Computed values

HSE06 + SOC gives n-type carriers in BaCr2K2O8 [R-3m] a thermopower at 300 K for a doping level of 1e+18 cm⁻³ of -727 μV K⁻¹, a thermopower at 300 K for a doping level of 1e+19 cm⁻³ of -529 μV K⁻¹, a thermopower at 300 K for a doping level of 1e+20 cm⁻³ of -332 μV K⁻¹ and a thermopower at 300 K for a doping level of 1e+21 cm⁻³ of -146 μV K⁻¹.
r²SCAN gives BaMg2AgGe [I4mm] a heat of formation of -0.41 eV/atom.
r²SCAN gives Zr2N [P42/mnm] an elastic stiffness C11 of 228 GPa, an elastic stiffness C12 of 207 GPa, an elastic stiffness C13 of 102 GPa, an elastic stiffness C33 of 382 GPa, an elastic stiffness C44 of 127 GPa and an elastic stiffness C66 of 122 GPa.
HSE predicts that CsMnN3O6 [R3] has a calculated energy band gap of 4.06 eV.
r²SCAN predicts that Au3CaSc2 [P4/mmm] has a real part of the dielectric function at 633 nm of -4.2 and an imaginary permittivity ε″ at 633 nm of 6.0.
HSE predicts that KAg2VCl6 [R3] has a calculated minimum vertical gap between the valence and conduction bands of 2.37 eV.
r²SCAN gives Cs4AgAuBr2 [I4/mmm] a r2SCAN-calculated gap in the absence of spin-orbit effects of 1.67 eV.
r²SCAN predicts that PtSi3U2 [Pmm2] has a Fermi-level density of states g(EF) in the presence of SOC of 0.79 per eV per atom.
r2SCAN with HSE06 band edges gives the Tm_{Sr} defect in Br3CLiN2Sr2 [Fd-3m] (growth conditions most conducive to defect formation) (remark: further charges may be stable) a formation energy for EF in the middle of the band gap of 0.90 eV.
r²SCAN predicts that Sr2TaNbO7 [Cm] (-4.5% biaxial strain in the (001) plane) has a strain energy Es of 21.87 meV per atom and an average in-plane normal stress (+ tensile, − compressive) of -4.545 GPa.
r²SCAN gives NbNi5Cu2 [I4/mmm] an interband contribution to ε2 at 0.5 eV of 59, an interband contribution to ε2 at 0.75 eV of 56, an interband contribution to ε2 at 1 eV of 64, an interband contribution to ε2 at 1.25 eV of 45, an interband contribution to ε2 at 1.5 eV of 44 and an interband contribution to ε2 at 2 eV of 31.
SevenNet-0 (machine-learned potential) predicts that Al2B [P-3m1] has a frequency of the lowest Γ-point optical mode (negative values denote imaginary frequencies) of 69.49 cm^-1.
r²SCAN gives NbO6RaSrY [C2/c] a principal component of the electric field gradient at the yttrium site of -2.58 ×10²¹ V/m², an asymmetry parameter of the electric field gradient at Y of 0.44, a principal component of the electric field gradient at the niobium site of -2.85 ×10²¹ V/m², an asymmetry parameter of the electric field gradient at Nb of 0.48, an absolute value of eQV_zz/h at the niobium nucleus of 22.0 MHz and a highest ν_NQR(Nb) of 3.60 MHz.
r2SCAN+SOC predicts that HgZn7S6Te2 [P3m1] has a calculated lowest direct bandgap of 0.172 eV.
r2SCAN+rVV10 predicts that AlGe2Bi [I-42d] has a net magnetization of 0.00 Bohr magnetons per atom.
r2SCAN+rVV10 shifted to the HSE06 gap gives AgBaSe4Ta [P21/m] a refractive index extrapolated to infinite wavelength of 2.60, an optical permittivity ε_opt of 6.74, a refractive index at 589 nm of 2.91, a birefringence Δn at long wavelengths of 0.138, an optical anisotropy Δn (589 nm) of 0.194 and a photon energy hν at the 1 per micron onset of direct absorption of 2.46 eV.
r²SCAN gives Cu2GaSc2 [P4/mbm] a unit cell dimension a of 6.900 Å, a c-axis lattice parameter of 3.538 Å, a crystallographic density Dx of 5.653 g/cc, an average nearest-neighbor distance of 2.583 Å, a minimum first-shell distance around Ga of 2.725 Å and a maximum first-shell bond length around gallium of 2.725 Å.
HSEsol predicts that magnesium monoxide (MgO) has a C33 of 326 GPa, a C44 of 158 GPa and a C66 of 158 GPa. In experiments on MgO (Fm-3m), the C44 is 155 GPa.
r²SCAN predicts that LaYO4 [Cm] has a frequency of the lowest Γ-point optical mode (negative values denote imaginary frequencies) of 117.7 cm^-1, an average lattice thermal conductivity at 300 K of 8.252 W/(m K) and a Tr(κL)/3 at 300 K with zero isotopic mass variance of 8.255 W/(m K).
r2SCAN+U+rVV10 gives Bi6Cu5O12 [P-1] a volume of 15.4 A^3/atom.
r²SCAN predicts that Al2COTi4 [Pmma] has a heat of formation of -1.23 eV/atom.
PBEsol+DMFT gives AuInMn [I4mm] a calculated energy band gap of 0.00 eV.
r2SCAN+rVV10 with HSE06 band edges predicts that the F_{O} defect in strontium selenite (SrSeO3) [P21/c] (Wyckoff 4e, fractional coordinates (0.1, 0.66, 0.6), defect formation energy minimized over allowed chemical potentials) has a defect formation energy at the valence band maximum (q = +1) of -0.97 eV and a defect formation energy at the valence band maximum (q = -1) of 4.38 eV.
r²SCAN gives RbSb(SO4)F2 [Pna21] a constant-volume specific heat capacity at 298 K of 0.490 J/g·K.
r2SCAN+rVV10 predicts that C14H15N3O [P21] has an elastic stiffness C44 of 5.3 GPa, an elastic stiffness C55 of 4.8 GPa, an elastic stiffness C66 of 6.8 GPa, an elastic stiffness C15 of -1.2 GPa, an elastic stiffness C25 of -1.0 GPa and an elastic stiffness C35 of 4.7 GPa.
r²SCAN predicts that neodymium triformate (Nd(HCO2)3) [R3m] (remark: signs depend on the cell's orientation) has a piezo constant e15 of -0.16 C/m2, a piezo constant e22 of 0.20 C/m2, a piezo constant e31 of -0.09 C/m2 and a piezo constant e33 of -0.36 C/m2.
BLYP gives In substituting for Al (next to 4 Sb) in GaAl2PSb2 [P3m1] (1 in 18) (remark: doubtful: it includes the strain energy of another functional's geometry) an energy of substitution of 0.75 eV.
r²SCAN predicts that C15 LaMg2 [Fd-3m] has a volume-normalised absorption cross-section of a small spherical particle in water over 400–700 nm of 24 μm²/μm³ and a volume-normalised absorption cross-section of a small spherical particle in water over 700–1350 nm of 4.5 μm²/μm³.
r²SCAN gives Ir4Mg3V [P4/mmm] a 3d orbital population per V atom (occupied states) of 3.8, a V 3d-band center vs. EF (occupied states) of -2.85 eV, a 5d orbital population per Ir atom (occupied states) of 8.3 and an Ir 5d-band center vs. EF (occupied states) of -2.73 eV.
Stillinger-Weber (force field) predicts that Cd3HgS3Te [P3m1] has a frequency of the lowest Γ-point optical mode (negative values denote imaginary frequencies) of 45.77 cm^-1.
PET-MAD-S 1.6 (machine-learned potential) predicts that H6NaOsY [F-43m] has a frequency of the lowest Γ-point optical mode (negative values denote imaginary frequencies) of 150.5 cm^-1.
r2SCAN with HSE06 band edges predicts that Zn on Be's site in ZnBe2S3 [Fdd2] (site 8a at 0 0 0.5, in the growth that favours it most) has a defect formation energy at the valence band maximum (q = 0) of 0.03 eV.